Computed values

[DFT (r2SCAN)] Y3Zn intermetallic (P4/mmm): unit cell volume = 113.0 Å³, number of atoms in the cell = 4
[DFT (r2SCAN)] MgAs2O4 (P4_2/mbc): unit cell volume (28 atoms) = 392.0 Å³